Calculations on monolayer MoSSe (Se side down) supported on TaC(100) with r²SCAN+rVV10 with HSE06 band edges (remark: this method failed a lab check: a barrier's change between two contacts, against spectra) yield a barrier height ΦBn of 0.383 eV and a barrier height ΦBp of 1.565 eV.

Calculations on Hf on top of Cd2SeTe(001) with r²SCAN with HSE06 band edges (remark: this method failed a lab check: a barrier's change between two contacts on one III–V crystal; this method failed a lab check: a barrier's change between two nitrides or other such compounds on Si or Ge) yield a barrier height ΦBn of -0.0540 eV and a barrier height ΦBp of 1.15 eV.